Computed values

Cs₂Fe(CO₃)₂ (space group #12) was studied in r²SCAN+U, where its nearest-neighbour C–O distance equals 1.29 angstrom, its nearest-neighbour Fe–O distance equals 2.09 angstrom and its nearest-neighbour Cs–O distance equals 2.96 angstrom.
Within PBEsol, V₄FeW₃ (space group #229) (shear strain of +3.6% between the [110] and [001] directions) is found to have a frequency of the lowest Γ-point optical mode (negative values denote imaginary frequencies) of 137.5 cm⁻¹.
Within r²SCAN+rVV10, Sn₂OBr₂ (space group #12) is found to have an E_hull of 33 meV per atom, an E_coh of 3.60 eV atom⁻¹, a ρ_calc of 5.03 g/cm³ and a formation enthalpy with spin-orbit coupling of -1.040 eV atom⁻¹.
Rb3ThF7 (space group Cm) was studied in r2SCAN, where its magnetization M equals 0.00 μB/atom.
Cu2Cr2O7 (space group C2/c) was studied in HSE06, where its calculated smallest valence-to-conduction band separation at the same k-point equals 1.53 eV.
Ni₃IrZn₄ (space group #47) was studied in r2SCAN, where its elastic stiffness constant C44 equals 52.4 GPa, its elastic stiffness constant C55 equals 127 GPa and its elastic stiffness constant C66 equals 128 GPa.
Bi3AmRu4O14 (space group R-3m) was studied in r2SCAN, where its Am atomic magnetic moment μ(Am) equals 5.22 μ_B.
Within HSE06, NaAgCdSiTe4 (space group I-4) (on the lattice of NaAgZnSiTe4) (remark: without LO-TO splitting) is found to have a highest Γ-point phonon frequency of 376 cm⁻¹.
SrMo₃O₆(PO₄)₂ (space group #11) (calculated at 600 K) was studied in r²SCAN+U, where its cubic-to-harmonic force ratio in percent at classical thermal displacements equals 20.
Negative charge carriers (e⁻) in SmCuSn (space group #186) was studied in HSE06, where its thermopower at 600 K for a doping level of 1e+18 cm⁻³ equals -22 μV K⁻¹, its thermopower at 600 K for a doping level of 1e+19 cm⁻³ equals -22 μV K⁻¹, its thermopower at 600 K for a doping level of 1e+20 cm⁻³ equals -24 μV K⁻¹ and its thermopower at 600 K for a doping level of 1e+21 cm⁻³ equals -28 μV K⁻¹.
Within HSE06 + SOC, negative charge carriers (e⁻) in AlV₃O₉ (space group #15) (remark: The electrons are so heavy that they may hop rather than move in bands, which the calculation assumes) is found to have a thermopower at 300 K for a doping level of 1e+18 cm⁻³ of -683 μV K⁻¹, a thermopower at 300 K for a doping level of 1e+19 cm⁻³ of -485 μV K⁻¹, a thermopower at 300 K for a doping level of 1e+20 cm⁻³ of -289 μV K⁻¹ and a thermopower at 300 K for a doping level of 1e+21 cm⁻³ of -108 μV K⁻¹.
SmCoGa₂ (space group #65) was studied in r2SCAN, where its DOS at EF equals 0.53 per eV per atom.
Within rVV10, Hf₂GeS₄Se₂ (space group #8) is found to have a frequency of the lowest Γ-point optical mode (negative values denote imaginary frequencies) of -53.62 cm⁻¹.
ferrous selenide (FeSe) (space group #194) was studied in MACE-MPA-0 (machine-learned potential), where its frequency of the lowest Γ-point optical mode (negative values denote imaginary frequencies) equals -32.14 cm⁻¹.
RbNpS2 (space group R-3m) was studied in r²SCAN+rVV10, where its absolute value of eQV_zz/h at the sulfur nucleus equals 0.311 MHz and its frequency of the uppermost S NQR line equals 0.156 MHz.
Mg₅Zn (space group #38) was studied in r²SCAN+SOC, where its mean atomic volume equals 20.8 Å³/atom.